rev-vdW-DF2 predicts that rhombohedral GST124 (space group R3m, rhombohedral) (-1% biaxial strain in the (0001) plane) has a strain energy of 1.507 meV per atom and an average of the two in-plane principal stresses (tension taken as positive) of -0.760 GPa.
DFT (r2SCAN) predicts that Ga3AlPAs3 (space group Pmm2) (+0.75% uniaxial strain along [010]) has a strain energy of 0.488 meV per atom and an applied uniaxial stress (σ > 0 for tension) of 0.937 GPa.
LAK gives tetragonal perovskite PTO (-3.6% uniaxial strain along [100]) a strain energy of 7.541 meV per atom and an applied uniaxial stress (σ > 0 for tension) of -4.664 GPa.
PET-OMat-S (machine-learned potential) gives trigonal NiAg₄Al₅ (space group P3m1, trigonal) (-3% biaxial strain in the (0001) plane, other dimensions held) a strain energy of 19.78 meV per atom and an average of the two in-plane principal stresses (tension taken as positive) of -7.214 GPa.
PET-OMat-S (machine-learned potential) gives orthorhombic tridymite (silicon dioxide) (space group C222₁, orthorhombic) (-2% uniaxial strain along [100]) a strain energy of 1.145 meV per atom and an applied uniaxial stress (σ > 0 for tension) of -1.163 GPa.
DFT-PBEsol gives tetragonal BSi₂P (space group I-42d, tetragonal) (+2.4% uniaxial strain along [100]) a strain energy of 4.874 meV per atom and an applied uniaxial stress (σ > 0 for tension) of 4.532 GPa.
DFT (r2SCAN) predicts that CsRbK2Au2Sb2 (space group Pm) (-1.5% biaxial strain in the (001) plane, other dimensions held) has a strain energy of 1.880 meV per atom and an average of the two in-plane principal stresses (tension taken as positive) of -0.560 GPa.
DFT (r2SCAN) gives cubic ordered Ba₀.₇₅Sr₀.₂₅O (space group Pm-3m, cubic) (+3% shear strain between [110] and [001]) a strain energy of 2.178 meV per atom and a σ_shear of 1.143 GPa.
r2SCAN+rVV10 predicts that monoclinic C₅FeO₅ (space group C2/c, monoclinic) (+2.4% biaxial strain in the (100) plane) has a strain energy of 1.107 meV per atom and an average of the two in-plane principal stresses (tension taken as positive) of 0.446 GPa.
CHGNet 0.3.0 (machine-learned potential) predicts that MgB2C2 (space group Pnnm) (+5.4% shear strain between [010] and [001]) has a strain energy of 2.926 meV per atom and a σ_shear of 1.844 GPa.
MACE-MPA-0 (machine-learned potential) predicts that Gd2CuO4 (space group I4/mmm) (-1.6% uniaxial strain along [100]) has a strain energy of 2.057 meV per atom and an applied uniaxial stress (σ > 0 for tension) of -3.197 GPa.
r2SCAN+rVV10 predicts that monoclinic InGa₂Te₂Se (space group Cm, monoclinic) (-1.5% biaxial strain in the (001) plane) has a strain energy of 2.353 meV per atom and an average of the two in-plane principal stresses (tension taken as positive) of -0.807 GPa.
AM05 predicts that orthorhombic CsAuZnSe₂ (space group Cmme, orthorhombic) (+3.38% shear strain between [001] and [100]) has a strain energy of 1.347 meV per atom and a σ_shear of 0.439 GPa.
CHGNet 0.3.0 (machine-learned potential) predicts that tetragonal BaTa₄C₆ (space group P4/mmm, tetragonal) (+2% uniaxial strain along [110], other dimensions held) has a strain energy of 5.641 meV per atom and an applied uniaxial stress (σ > 0 for tension) of 5.728 GPa.
vdW-DF-cx gives orthorhombic Sn₃S (space group Pmm2, orthorhombic) (+3% biaxial strain in the (001) plane) a strain energy of 14.05 meV per atom and an average of the two in-plane principal stresses (tension taken as positive) of 2.593 GPa.
PET-OMat-S (machine-learned potential) predicts that tetragonal AuCu₂GaS₄ (space group I-42m, tetragonal) (+2% biaxial strain in the (001) plane) has a strain energy of 2.904 meV per atom and an average of the two in-plane principal stresses (tension taken as positive) of 1.207 GPa.
r2SCAN+rVV10 gives monoclinic TlNbOBr₄ (space group C2, monoclinic) (+1.8% shear strain between [010] and [100]) a strain energy of 0.327 meV per atom and a σ_shear of 0.215 GPa.
rigid-ion Morse (force field) predicts that monoclinic Al₄SiO₈ (space group C2/m, monoclinic) (-1.2% biaxial strain in the (001) plane) has a strain energy of 3.079 meV per atom and an average of the two in-plane principal stresses (tension taken as positive) of -4.420 GPa.
DFT-PBEsol gives trigonal ordered Ge₀.₇₅Si₀.₂₅ (space group P3m1, trigonal) (+2% biaxial strain in the (0001) plane, other dimensions held) a strain energy of 10.07 meV per atom and an average of the two in-plane principal stresses (tension taken as positive) of 3.458 GPa.
SCAN+rVV10 predicts that hexagonal boron nitride (space group P-6m2, hexagonal) (+1.5% uniaxial strain along [0001]) has a strain energy of -0.246 meV per atom and an applied uniaxial stress (σ > 0 for tension) of 0.474 GPa.